Computed values

triclinic KHTeO3 (P-1) was studied in r2SCAN meta-GGA, where its ΔE_f equals -1.37 eV per atom.
rhombohedral ordered MgGa0.5Al1.5 (R-3m) was studied in r2SCAN meta-GGA, where its shear modulus equals 30.0 GPa, its Young modulus equals 78.4 GPa, its Poisson's ratio ν equals 0.31, its ρ_calc equals 3.03 g cm⁻³, its bulk modulus of elasticity equals 68.0 GPa and its universal elastic anisotropy index equals 0.09.
monoclinic BiGeF7 (P21) was studied in r2SCAN meta-GGA, where its volume per atom equals 14.1 Å³/atom.
tetragonal SrGaCmO4 (I4mm) was studied in r2SCAN meta-GGA, where its m_e* equals 1.10 m_e.
SrAgSb (P63/mmc) was studied in r2SCAN+rVV10, where its n(Ag 4d) per atom summed over filled states equals 9.9, its silver 4d band centre (filled states only, valence band top at zero) equals -5.51 eV, its n(Sb 5s) per atom summed over filled states equals 1.7, its antimony 5s band centre (filled states only, valence band top at zero) equals -9.89 eV, its n(Sb 5p) per atom summed over filled states equals 4.6 and its antimony 5p band centre (filled states only, valence band top at zero) equals -2.70 eV.
tetragonal LaPd4Bi4 (I4/m) was studied in r2SCAN+rVV10, where its Fermi-level density of states g(E_F) in the presence of SOC equals 0.50 per eV per atom.
cubic Bi2(CO3)3 (I213) was studied in r2SCAN shifted to the HSE06 gap, where its static refractive index n(0) equals 1.83, its high-frequency dielectric constant ε_∞ equals 3.35, its refractive index at 589 nm equals 1.87, its Abbe number equals 29, its threshold energy for direct absorption of 1 per micrometer equals 5.26 eV and its theoretical offset of the absorption onset above the band gap equals 0.09 eV.
Within CAM-B3LYP, trigonal MgHg2S3 (P3m1) is found to have a softest optical mode frequency at q = 0 (negative if unstable) of 22.54 cm-1.
Within r2SCAN+U+rVV10, triclinic NiOF3 (P-1) is found to have a net magnetic moment μ of 0.00 μB/atom.
Mg2C (Fm-3m) (-2% uniaxial strain along [111]) was studied in SCAN+rVV10, where its strain-induced change in total energy equals 2.810 meV per atom and its uniaxial stress (tension positive) equals -3.533 GPa.
The Al-Ga pair (Al_Ga–Ga_i) in GaN was studied in HSE06 hybrid DFT (remark: Al_Ga–Ga_i(+3) has rearranged away from the named sites; the host may rearrange around Al_Ga–Ga_i(+1)), where its transition level (3+/1+) above E_v equals 2.24 eV and its transition level (3+/1+) below E_c equals 0.96 eV.
Within HSE06 hybrid DFT, Cs2WBr6 (Fm-3m) is found to have a theoretical direct band gap of 1.36 eV.
Within r2SCAN+U, Ca4NiO6 (R-3c) is found to have a first-order pressure coefficient of the electronic gap of 5.1 meV/GPa, a theoretical change in band gap per unit volumetric strain of -0.64 eV, a theoretical volume deformation potential of the minimum direct band gap of -0.72 eV and a bulk modulus of elasticity of 125 GPa.
Within r2SCAN meta-GGA, orthorhombic Ag6ZnSn (Amm2) is found to have a worst-axis ρ_0λ of 12.5 ×10⁻¹⁶ Ω m².
Within r2SCAN meta-GGA, tetragonal Ta4NiAl (P4/mcc) is found to have a Ta-site V_zz of 8.51 ×10²¹ V/m², a Ta-site field-gradient asymmetry parameter of 0.06, a modulus of the tantalum nuclear quadrupole coupling e²Qq/h of 652 MHz, a highest nuclear quadrupole resonance frequency of tantalum of 140 MHz, a Ni-site V_zz of 7.34 ×10²¹ V/m² and a Ni-site field-gradient asymmetry parameter of 0.00.
Within r2SCAN + SOC, negative charge carriers (e⁻) in monoclinic MoO2Br2 (Cc) is found to have a S (900 K, doping 1e+18 cm⁻³) of -729 μV K⁻¹, a S (900 K, doping 1e+19 cm⁻³) of -540 μV K⁻¹, a S (900 K, doping 1e+20 cm⁻³) of -345 μV K⁻¹ and a S (900 K, doping 1e+21 cm⁻³) of -180 μV K⁻¹.
Within HSE06 hybrid DFT, monoclinic Ba2Co(BO3)2 (C2/m) is found to have a theoretical direct band gap of 4.71 eV.
Within r2SCAN meta-GGA, monoclinic Sc2Hf3Zr2 (C2/m) is found to have an elastic stiffness constant C11 of 147 GPa, an elastic stiffness constant C12 of 48.3 GPa, an elastic stiffness constant C13 of 65.3 GPa, an elastic stiffness constant C22 of 182 GPa, an elastic stiffness constant C23 of 38.8 GPa and an elastic stiffness constant C33 of 155 GPa.
Within HSE06 + SOC, hole carriers in monoclinic Ba3Ta2S8 (P2/m) is found to have a S (300 K, doping 1e+18 cm⁻³) of 482 μV K⁻¹, a S (300 K, doping 1e+19 cm⁻³) of 287 μV K⁻¹, a S (300 K, doping 1e+20 cm⁻³) of 113 μV K⁻¹ and a S (300 K, doping 1e+21 cm⁻³) of 31 μV K⁻¹.
CaMn4S8 (R-3m) was studied in r2SCAN meta-GGA, where its volume per atom equals 20.4 Å³/atom.
tetragonal Sc2MnPt3Si4 (P-4m2) was studied in r2SCAN meta-GGA, where its n(Si 3p) per atom summed over filled states equals 3.1 and its silicon 3p band centre (filled states only, Fermi level at zero) equals -4.22 eV.
TbRh2B2C (I4/mmm) was studied in r2SCAN meta-GGA, where its real part of the dielectric function at 633 nm equals 3.2 and its imaginary part of the dielectric function at 633 nm equals 18.
Within r2SCAN + SOC, negative charge carriers (e⁻) in cubic Ba2PtZrO6 (Fm-3m) is found to have a S (900 K, doping 1e+18 cm⁻³) of -727 μV K⁻¹, a S (900 K, doping 1e+19 cm⁻³) of -528 μV K⁻¹, a S (900 K, doping 1e+20 cm⁻³) of -330 μV K⁻¹ and a S (900 K, doping 1e+21 cm⁻³) of -136 μV K⁻¹.
tetragonal La2MgIr4Si3 (P-4m2) was studied in r2SCAN meta-GGA, where its volume per atom equals 18.1 Å³/atom.
An interstitial H atom in tetragonal MgAs4 (P41212) was studied in r2SCAN with HSE06 band edges, where its free-to-bound emission linewidth at 300 K (hole capture in charge state -1) equals 0.35 eV.
Within r2SCAN+rVV10, CuTe(001) on top of MgSe(100) (remark: this method failed a lab check: work of separation) is found to have a work of separation per unit area of 0.276 J/m2.
Within r2SCAN meta-GGA, rhombohedral Zr6SnC (R-3) is found to have an incompressibility of 108 GPa.
Within HSE06 hybrid DFT, tetragonal FeIr2Al3 (P4/mmm) is found to have a softest optical mode frequency at q = 0 (negative if unstable) of 101.6 cm-1.
Within r2SCAN shifted to the HSE06 gap, orthorhombic YbAcON (Pca21) is found to have a refractive index n_a at 589 nm of 2.35, a refractive index n along [010] at λ = 589 nm of 2.09 and a refractive index along the c axis at 589 nm of 2.14.
tetragonal ordered ZnGe0.5Si0.5N2 (I-4) ((001) in-plane biaxial strain of -1%) was studied in r2SCAN meta-GGA, where its strain along the (001) plane normal equals 1.132 %.
monoclinic Pd8InSi2 (C2/m) was studied in r2SCAN meta-GGA, where its C_abs/V of a small sphere in water (400–700 nm) equals 22 μm²/μm³ and its C_abs/V of a small sphere in water (700–1350 nm) equals 5.3 μm²/μm³.
monoclinic YHfFe2CGe2 (Cm) (pressurized to 5 GPa) was studied in DFT (PBEsol), where its volume per atom equals 14.1 Å³/atom.